{"formula": "cubic CeMnNi4", "sg": "F-43m, No. 216", "xc": "r2SCAN", "K_0 [GPa]": 146}
{"formula": "Fe(SeO3)2", "sg": "P21/c", "xc": "r²SCAN+U", "K_0 [GPa]": 28}
{"formula": "tetragonal Li2Pd3Be2", "sg": "I4/mmm, No. 139", "xc": "r2SCAN", "K_0 [GPa]": 65}
{"formula": "cubic MgPd2As", "sg": "Fm-3m, No. 225", "xc": "PET-OMAD-S (machine-learned potential)", "K_0 [GPa]": 122}
{"formula": "tetragonal Mn5C3", "sg": "I4/mcm, No. 140", "case": "at the lattice parameters of Mn5B3", "xc": "r2SCAN", "remark": "doubtful: a control may not isolate what it is meant to, or may not be quite as described", "K_0 [GPa]": 181}
{"formula": "YPt2B2C", "sg": "I4/mmm", "xc": "PET-OMat-S (machine-learned potential)", "K_0 [GPa]": 205}
{"formula": "orthorhombic CaSc3S4", "sg": "Cmmm, No. 65", "xc": "r2SCAN", "K_0 [GPa]": 93}
{"formula": "cubic Mg2Hg2OF6", "sg": "Fd-3m, No. 227", "xc": "r2SCAN", "K_0 [GPa]": 110}
{"formula": "cubic HfNb15", "sg": "Pm-3m, No. 221", "xc": "r2SCAN", "K_0 [GPa]": 168}
{"formula": "trigonal Hf3VIn2C2", "sg": "P3m1, No. 156", "xc": "r2SCAN", "K_0 [GPa]": 131}
{"formula": "Fe2Co3Mn4", "sg": "C2/m", "xc": "SevenNet-0 (machine-learned potential)", "K_0 [GPa]": 207}
{"formula": "tetragonal YMgSn2", "sg": "I-42m, No. 121", "xc": "r2SCAN", "K_0 [GPa]": 63}